Computed values

formula	space group	theory	remark	result
Y2HfN3	P-3m1	DFT (r2SCAN)	-	net moment 0.00 μB/formula unit
Ni3CdGe4O8	Pm	DFT (r2SCAN)	not the ground state	total spin moment 6.00 μB per formula unit
KLiTe2	I-4m2	r²SCAN+rVV10	-	net moment 0.00 μB per formula unit
VSe2	P-3m1	vdW-DF-cx	not the ground state	total magnetic moment per formula unit 0.49 μB
Yb6Cu23	Fm-3m	DFT (r2SCAN)	-	total spin moment 0.00 μB per formula unit
ReCoCu2AuGe	P21/m	DFT (r2SCAN)	the magnetic order is undecided	total spin moment per formula unit 1.81 μB
FeIrO4	Cmmm	DFT (r2SCAN)	-	magnetic moment per formula unit 3.11 μB
Fe2ReAl	P4/mmm	DFT (r2SCAN)	-	magnetic moment 0.00 μB per formula unit
CuBr2	Pbca	r²SCAN+rVV10	-	magnetic moment 0.00 μB per formula unit
olivine-type LiScSiO4	-	r²SCAN+rVV10	-	net magnetic moment 0.00 μB per formula unit
Co2FeGa	Fm-3m	DFT (PBE)	-	total magnetic moment 5.02 μB/formula unit
KLiTa2W16Se6S30	P-3m1	r²SCAN+rVV10	-	total magnetic moment per formula unit 0.00 μB
TlCu2O2	Imma	DFT (r2SCAN)	-	magnetic moment 0.00 μB per formula unit
V2SCl3	C2/c	r²SCAN+U+rVV10	-	magnetic moment per formula unit 0.00 μB
chalcopyrite CdSiSb2	-	r²SCAN+rVV10	-	total spin moment 0.00 μB per formula unit
La2AcIn	P4/mmm	r²SCAN+rVV10	-	total spin moment per formula unit 0.00 μB
CsLiCdSe2	I-4m2	r²SCAN+rVV10	-	total spin moment per formula unit 0.00 μB
Fe5Pt3	I-4m2	DFT (r2SCAN)	another spin order may be lower	total spin moment 16.08 μB/formula unit
cubic SrVO3	Pm-3m	PW91	-	total magnetic moment 0.28 μB per formula unit
double perovskite Ba2NiMoO6	Fm-3m	PBEsol+U+SOC	other calculations of this phase find no net moment	magnetic moment 2.00 μB/formula unit
Cs3Na2PuCl9	P-3m1	r²SCAN+U	-	magnetic moment 4.00 μB per formula unit
Hf2NbGa2	P4/mbm	DFT (r2SCAN)	-	magnetic moment per formula unit 0.00 μB
Tl2AgSbSe4	I-42m	r²SCAN+rVV10	-	net magnetic moment per formula unit 0.00 μB
Be2AlCl3F4	Fmmm	DFT (r2SCAN)	-	total magnetic moment 0.00 μB/formula unit
In6Sn	R-3	DFT (r2SCAN)	-	magnetic moment 0.00 μB/formula unit
LuThAu2	Amm2	DFT (r2SCAN)	-	magnetic moment 0.00 μB/formula unit
FePt3B4	Cm	DFT (PBEsol)	-	magnetic moment per formula unit 0.27 μB
Cd2Sn2As3P	C2	r²SCAN+rVV10	-	magnetic moment per formula unit 0.00 μB
Zr3Sn7O20	P2/c	hybrid DFT (HSE06)	-	net magnetic moment 0.00 μB per formula unit
Ga2Cr3O8	R-3m	r²SCAN+U	-	net magnetic moment 8.00 μB per formula unit
Sc4O3N	R-3m	DFT (r2SCAN)	-	net magnetic moment per formula unit 0.00 μB
PbI2	P4_2/nmc	DFT (PBE)	-	magnetic moment per formula unit 0.00 μB